Simulation summary

1. AlSiSe$_{3}$ [P$\bar{3}$1m], selenium-site nitrogen: r2SCAN+rVV10 with HSE06 band edges spectral width of the emission at room temperature (e⁻ capture, initial q = 0) 0.36 eV
2. SrPt$_{2}$Sn$_{2}$ intermetallic [P2$_{1}$/m]: DFT-r2SCAN Sr 4d contribution to N(E$_{F}$) in states per eV per Sr atom 0.37, Pt 5d contribution to N(E$_{F}$) in states per eV per Pt atom 0.24, Sn 5s contribution to N(E$_{F}$) in states per eV per Sn atom 0.047, Sn 5p contribution to N(E$_{F}$) in states per eV per Sn atom 0.42
3. rubidium yttrium scandium sulfide (Rb$_{2}$YScS$_{4}$) [R$\bar{3}$m]: DFT-r2SCAN ρ 3.47 g/cm^3, decomposition energy (negative if stable) 13 meV per atom, atomization energy per atom 4.75 eV atom⁻¹
4. strontium selenide (Sr$_{2}$Se$_{3}$) [I4$_{1}$md]: DFT-PBEsol lowest zone-centre optic mode frequency (negative when imaginary) 18.17 1/cm
5. hafnon (HfSiO$_{4}$), pair made of hafnium-site titanium and silicon on the hafnium site: PBE0 (remark: Si_Hf–Ti_Hf(-4) may not be converged) (-4/-3) CTL above the VBM 7.01 eV
6. CdAgZn intermetallic [P$\bar{6}$m2]: PET-MAD-S 1.6 (machine-learned potential) VRH shear modulus G 22.68 GPa, VRH Young's modulus 62.09 GPa, elastic stiffness c11 134.2 GPa, elastic stiffness c12 69.67 GPa, elastic stiffness c13 48.70 GPa, elastic stiffness c33 113.5 GPa
7. cesium thallium chromium iodide (Cs$_{2}$TlCrI$_{6}$) [Fm$\bar{3}$m]: r2SCAN with spin–orbit coupling Cr orbital moment for magnetization along [1 1 $\bar{1}$] 0.053 μ_B, Cr orbital moment for magnetization along [1 $\bar{1}$ 0] 0.053 μ_B
8. zinc iron fluoride (ZnFeF$_{4}$) [Cmmm], at 300 kelvin: r2SCAN+U wavenumber below which vibrational modes carry 50% of the heat current 83 1/cm, wavenumber below which vibrational modes carry 90% of the heat current 204 1/cm